Formula, Symmetry, System, Method, Cutoff frequency for 50% of the phonon heat transport [cm^-1], Cutoff frequency for 90% of the phonon heat transport [cm^-1]
FeB4O7, P21/m, at 600 K, r²SCAN+U, 137, 715
Li₆O₁₁Sr₃Ta₂, "Pmma, #51", temperature: 300 K, r2SCAN, 55, 156
IrMnS₃, "R3̄, #148", temperature: 300 K, r2SCAN, 46, 118
Y3Au3Sb4, I-43d, at 600 K, r2SCAN, 26, 62